Calculated properties

## Ca5Sn intermetallic [Cmmm]
r2SCAN meta-GGA results
energy above the convex hull: 87 meV/atom
cohesive energy E_c: 2.58 eV/atom
electronic density of states at the Fermi level N(E_F): 0.59 per eV per atom
unrenormalized Sommerfeld coefficient γ_0: 8.40 mJ/(mol K²)
mass density: 2.53 g/cm3
formation energy with SOC: -0.296 eV/atom

## FeNiRh2 intermetallic [I-4m2]
r2SCAN meta-GGA results
energy above the convex hull: 58 meV/atom
cohesive energy E_c: 5.12 eV/atom
electronic density of states at the Fermi level N(E_F): 1.07 per eV per atom
unrenormalized Sommerfeld coefficient γ_0: 10.08 mJ/(mol K²)
mass density: 10.4 g/cm3

## MgPt2Ga2 intermetallic [Pmmn]
r2SCAN meta-GGA results
energy above the convex hull: 24 meV/atom
cohesive energy E_c: 4.48 eV/atom
electronic density of states at the Fermi level N(E_F): 0.32 per eV per atom
unrenormalized Sommerfeld coefficient γ_0: 3.75 mJ/(mol K²)
mass density: 11 g/cm3
formation energy with SOC: -0.703 eV/atom

## chromium nitride (Cr3N) [P-6m2], on the lattice of Co3N
PBEsol+DMFT results
coefficient of the T-linear term in the electronic heat capacity: 17.216 mJ/(mol K²)

## BaSr2Mn2Si4O14 [C2]
r²SCAN+U results
C_v(50 K): 60 J/(mol K)
C_v(100 K): 163 J/(mol K)
C_v(200 K): 310 J/(mol K)
C_v(298 K): 398 J/(mol K)
C_v(600 K): 511 J/(mol K)
C_v(1000 K): 547 J/(mol K)

## kieserite-type MnSeO4·H2O
r²SCAN+U results
C_v(50 K): 28.8 J/(mol K)
C_v(100 K): 66.6 J/(mol K)
C_v(200 K): 114.3 J/(mol K)
C_v(298 K): 142.2 J/(mol K)
C_v(600 K): 181.8 J/(mol K)
C_v(1000 K): 199.8 J/(mol K)

## YScRuIn intermetallic [P4mm]
r2SCAN meta-GGA results
energy above the convex hull: 20 meV/atom
cohesive energy E_c: 4.80 eV/atom
electronic density of states at the Fermi level N(E_F): 0.39 per eV per atom
unrenormalized Sommerfeld coefficient γ_0: 3.64 mJ/(mol K²)
mass density: 6.84 g/cm3

## SrWSiN4 [P6_3]
r²SCAN, harmonic, at constant volume results
harmonic heat capacity at 298 K by r2SCAN: 119.7 J/(mol K)

## amorphous Zr53La23Hf12Ti12 oxide
r²SCAN+rVV10 results
remark: a learned potential made the glass
phonon entropy at 300 K: 2.47 k_B per atom
ZPE: 64.9 meV/atom

## Sr3Pd2Al intermetallic [P2_1/c]
r2SCAN meta-GGA results
energy above the convex hull: 70 meV/atom
cohesive energy E_c: 3.37 eV/atom
electronic density of states at the Fermi level N(E_F): 0.61 per eV per atom
unrenormalized Sommerfeld coefficient γ_0: 8.64 mJ/(mol K²)
mass density: 4.84 g/cm3

## tungsten cobalt silicide (W2Co3Si) [P6_3/mmc]
r2SCAN meta-GGA results
energy above the convex hull: 24 meV/atom
cohesive energy E_c: 5.97 eV/atom
electronic density of states at the Fermi level N(E_F): 0.88 per eV per atom
unrenormalized Sommerfeld coefficient γ_0: 12.42 mJ/(mol K²)
mass density: 13.4 g/cm3
formation energy with SOC: -0.159 eV/atom

## NiPt3Al4 [R3]
r2SCAN meta-GGA results
energy above the convex hull: 12 meV/atom
cohesive energy E_c: 5.50 eV/atom
electronic density of states at the Fermi level N(E_F): 0.17 per eV per atom
unrenormalized Sommerfeld coefficient γ_0: 3.20 mJ/(mol K²)
mass density: 11.17 g/cm3
formation energy with SOC: -0.969 eV/atom